DFT results

SrCuOSe (P63mc) by HSE06 -> magnitude of the largest Cu magnetic moment within atomic spheres 0.57 μB, magnitude of the largest O magnetic moment within atomic spheres 0.18 μB, magnitude of the largest Se magnetic moment within atomic spheres 0.11 μB
SnSe2/MoSe2 heterobilayer by r²SCAN+rVV10 -> interlayer binding energy per unit area 14.93 meV/Å^2, vdW gap width 3.522 angstrom, interfacial dipole step ΔV 0.01 eV
BiMgZnInO6 (R3) by derived from HSE06 and from an estimate of the branch point (r²SCAN) -> shifted charge neutrality level (CNL) relative to the CBM 0.93 eV
Sr2ErPaBi4 (P2/m) by r²SCAN+rVV10 -> effective mass of holes in the b direction 0.37 m₀, hole effective mass at 5° from [101] 0.42 m₀, hole effective mass at 3° from [10−1] 2.4 m₀
TiRe3S6Te2 (P3m1) by r²SCAN+D3(BJ) (remark: without LO-TO splitting) -> highest optical phonon frequency at Γ 424 cm⁻¹
MgZr2Cu (P4mm) by r2SCAN -> density of electronic states g(E) within roughly 0.2 eV on either side of the Fermi level 0.532 states/eV per atom, ⟨vF⟩ 4.044 10⁵ m/s, orientationally averaged unscreened plasma frequency 3.830 eV, bare in-plane plasma frequency ωp,ab 3.929 eV, c-axis unscreened plasma energy 3.624 eV, ρ0λ averaged over transport directions 17.87 10⁻¹⁶ Ω m²
Ba2RuSnO6 (P4/mmm) by PBEsol -> lowest optical phonon frequency at Γ (imaginary shown as negative) 92.41 cm⁻¹
FrGdMo2O8 (P-3m1) by r²SCAN+U -> ΔE_hull 29 meV/atom, ρ_calc 4.33 g/cm^3, formation energy E_f calculated with spin–orbit coupling (SOC) -2.487 eV atom⁻¹
rock-salt SrS (Fm-3m), (110) surface, 6.3 Å film by HISS -> theoretical band gap 2.6 eV; vs experimental value: bulk SrS (face-centred cubic, Fm-3m): band gap 4.3 eV
Cs2RuCl6 (Fm-3m) by HSE06 -> net magnetization 0.2 μB/atom
NH4NaMnP2O7·3H2O (Cc) by r²SCAN+U and HSE06 -> stiffness matrix element C44 21.8 GPa, stiffness matrix element C55 28.3 GPa, stiffness matrix element C66 28.3 GPa, stiffness matrix element C15 -2.5 GPa, stiffness matrix element C25 -2.1 GPa, stiffness matrix element C35 -0.6 GPa
AgIrO3 (Fd-3m) by r2SCAN -> E_form -0.6 eV atom⁻¹